With r2SCAN, we obtain for AcNiPuS4 (space group P-1) an electron band mass of 6.30 mₑ. Calculations on ordered Mg₀.₄Zn₀.₆Se₀.₈Te₀.₂ (space group R3m) with PBEsol yield an electron band mass of 0.11 mₑ. With r2SCAN+U, we obtain for MnMgF₄ (space group C2/c) an electron band mass of 0.56 mₑ. Calculations on Ti₂MnLi₂S₆ (space group C2/m) with r2SCAN yield an electron band mass of 0.88 mₑ. Calculations on TaYCdSrO₆ (space group F4̄3m) with HSE06 (remark: doubtful: two programs disagree under PBEsol) yield an electron band mass of 0.80 mₑ. With r2SCAN, we obtain for Am2Ge2O7 (space group Fd-3m) an electron band mass of 5.30 mₑ. With rVV10, we obtain for C₅H₄N₂O₂ (space group P2₁/m) (-1% uniaxial strain along [010]) (remark: doubtful) an electron band mass of 2.96 mₑ. With r2SCAN+rVV10, we obtain for RbNa5P2 (space group Immm) an electron band mass of 0.15 mₑ. With r2SCAN+rVV10, we obtain for C₂₈H₃₄ (space group P1̄) an electron band mass of 7.10 mₑ. With r2SCAN+rVV10, we obtain for C3H9Cl3GaOP (space group Cc) an electron band mass of 0.78 mₑ. Calculations on SnPb2TeO4Br2 (space group Amm2) (+2.4% biaxial strain in the (100) plane) with r2SCAN+SOC yield an electron band mass of 0.37 mₑ. With r2SCAN, we obtain for Ga₁₁LaSr₂O₂₀ (space group Cm) an electron band mass of 0.35 mₑ. With rev-vdW-DF2, we obtain for C₂As₂F₁₂N₂Te₄ (space group P2₁/c) (at 4 GPa) an electron band mass of 1.00 mₑ.